Computed values

crystal	space group	functional	remark	result
BiSb3Se2Te4	Cm	GGA-PBEsol	-	cell volume V 610.9 Å³; number of atoms in the cell 20; volume per atom 30.54 Å³
Mg2Y6Ga3Si	I4mm	HSE12+SOC	-	unit cell volume (Z = 2) 572.0 Å³
C2ClNO	P-1	SevenNet-0+D3(BJ) (machine-learned potential)	doubtful: it relaxed to a cell whose proportions differ from the given one's by over 8%	cell volume 149.5 Å³; number of formula units Z 2
La2Zr3Si4	P2_1/c	r²SCAN	-	unit-cell volume (Z = 2) 391.7 Å³; volume per atom 21.76 Å³
Ca3PClBr2	P4/mmm	r²SCAN	-	unit cell volume 196.4 Å³; number of formula units Z 1
MoCo2B4	Immm	AM05	-	conventional cell volume (14 atoms) 111.9 Å³
La2ScAlO6	R-3	r²SCAN	-	conventional cell volume (hexagonal axes, 30 atoms) 362.3 Å³
cubic boron arsenide	F-43m	GGA-PBEsol	-	volume of the unit cell (Z = 4) 109.3 Å³
Zr4FeAl2O	P-3m1	SevenNet-l3i5 (machine-learned potential)	-	volume of the unit cell 141.5 Å³; number of formula units Z 1
AuCu7	Fm-3m	EAM (force field)	-	unit-cell volume (Z = 4) 400.2 Å³; volume per atom 12.51 Å³
lautite (CuAsS)	Pnma	GGA-PBE	-	conventional cell volume (Z = 4) 239.5 Å³
Li2Pb2Mg2O5	P-3m1	PBE+D3	-	unit cell volume 134.2 Å³; number of formula units Z 1
Fe3CoB2	Fmm2	r²SCAN	-	unit cell volume (Z = 4) 215.9 Å³
RbMgSbCl6	P312	GGA-PBEsol	-	volume of the conventional unit cell 280.9 Å³; number of atoms in the cell 9; volume per atom 31.21 Å³
beta-Ga2O3	C2/m	PBEsol+D3(BJ)	-	unit-cell volume 210.2 Å³; number of atoms in the cell 20
Rb3NaCuI5	Imm2	HSE06	-	unit cell volume (Z = 2) 809.2 Å³